Calculated properties

When orthorhombic CaMnZr₂N₄ [Cmcm, #63] is calculated with DFT (r2SCAN), the volume of the conventional unit cell (Z = 4) is 410.6 Å³.
We ran r²SCAN+rVV10 on cubic Pb₂TiTcO₆ [Fm3̄m, #225] and found that its volume of the conventional unit cell (Z = 4) is 492.8 Å³.
When tetragonal NdMnO₄ [I4₁/amd, #141] is calculated with r²SCAN+U, the volume of the conventional unit cell is 342.5 Å³ and the number of atoms in the cell is 24.
When hexagonal Ti₂NbC₂Si [P6̄m2, #187] is calculated with DFT (r2SCAN), the volume of the conventional unit cell is 147.6 Å³ and the number of atoms in the cell is 12.
We ran DFT (r2SCAN) on orthorhombic Hf₆Ge₅ [Ibam, #72] and found that its volume of the conventional unit cell (Z = 4) is 816.2 Å³.
We ran r²SCAN+rVV10 on orthorhombic Pt₃InAs₅ [P2₁2₁2₁, #19] and found that its volume of the conventional unit cell (36 atoms) is 676.8 Å³.
We ran DFT-PBEsol on trigonal BaPb₂S₃ [P3̄m1, #164] and found that its volume of the conventional unit cell is 166.5 Å³ and its number of atoms in the cell is 6.
We ran MACE-MPA-0 (machine-learned potential) on tetragonal TiMnRh₂ [P4/mmm, #123] (remark: not the ground state) and found that its volume of the conventional unit cell is 57.71 Å³ and its number of atoms in the cell is 4.
When tetragonal ScZrGe [P4/nmm, #129] is calculated with GAM, the volume of the conventional unit cell (Z = 2) is 126.4 Å³.
We ran MACE-MPA-0 (machine-learned potential) on trigonal ZrTaAlC [P3̄m1, #164] and found that its volume of the conventional unit cell is 125.2 Å³, its number of atoms in the cell is 8 and its volume per atom is 15.65 Å³.
When triclinic C₆H₄BF₃N₂Se [P1̄, #2] is calculated with r²SCAN+rVV10, the volume of the conventional unit cell is 381.1 Å³ and the number of formula units Z is 2.
We ran DFT (r2SCAN) on YCuAl [P-62m] and found that its volume of the conventional unit cell (9 atoms) is 171.2 Å³.
We ran r²SCAN+D3 on CaMg2Bi2 [P-3m1] and found that its volume of the conventional unit cell is 147.2 Å³, its number of atoms in the cell is 5 and its volume per atom is 29.44 Å³.
When rhombohedral MoSeTe [R3m, #160] is calculated with PBE+D3(BJ), the volume of the conventional unit cell (hexagonal axes) is 196.0 Å³ and the number of formula units Z is 3.
We ran DFT-PBEsol on trigonal Bi₄P₂Te₅Se [P3m1, #156] and found that its volume of the conventional unit cell (12 atoms) is 347.6 Å³.
We ran SevenNet-0 (machine-learned potential) on rhombohedral BaTl₂Mo₂O₈ [R3̄m, #166] and found that its volume of the conventional unit cell (hexagonal axes) is 756.7 Å³, its number of atoms in the cell is 39 and its volume per atom is 19.40 Å³.